crystal & space group & functional & result \\
\hline
NiAs-type MnSe & P6$_3$/mmc & PBE & unit cell volume 76.56 Å³; number of formula units Z 2; volume per atom 19.14 Å³ \\
UMg$_2$Au$_2$ & I4/mmm & PBE & volume of the conventional unit cell 219.6 Å³; number of formula units Z 2 \\
Zr2WC2P & P3m1 & r²SCAN & conventional cell volume 82.98 Å³; number of atoms in the cell 6 \\
ScMgZn2 & Fm-3m & r²SCAN & unit cell volume 279.4 Å³; number of formula units Z 4 \\
SrBaSi & P4$_2$/mmc & LDA & conventional cell volume (Z = 2) 219.8 Å³ \\
Na$_3$Sn & I4/mmm & PBEsol & unit cell volume 219.2 Å³; number of formula units Z 2 \\
AuAs & P$\bar{3}$m1 & PBEsol & unit cell volume 84.57 Å³; number of atoms in the cell 4 \\
HfNb$_4$Mo & P4/mmm & PBEsol & unit cell volume 106.0 Å³; number of formula units Z 1 \\
Pb$_2$Mg$_6$Se$_4$Te$_3$S & Fmm2 & r²SCAN & cell volume V (64 atoms) 1999 Å³ \\
C$_5$H$_7$N$_5$O$_2$S & P2$_1$/c & r2SCAN+rVV10 & cell volume (80 atoms) 824.8 Å³; volume per atom 10.31 Å³ \\
NiGaSbS$_4$ & Pmc2$_1$ & r2SCAN+rVV10 & unit-cell volume (14 atoms) 305.9 Å³; volume per atom 21.85 Å³ \\
Ca(BH$_4$)$_2$ & C2 & r²SCAN & cell volume V 199.8 Å³; number of formula units Z 2; volume per atom 9.080 Å³ \\